Simulation summary

Cd₅HgO₆ (C2/m, no. 12) (under biaxial strain of +1.6% in the (001) plane) was studied in r²SCAN, where its longest Cd–X distance (X = first-shell neighbor) equals 2.405 Å and its strain along the (001) plane normal equals -1.787 %. Within r²SCAN, MgCd₃Se₃Te (Pmm2, no. 25) (under biaxial strain of +1% in the (001) plane) is found to have a longest Cd–X distance (X = first-shell neighbor) of 2.991 Å and a strain along the (001) plane normal of -0.760 %.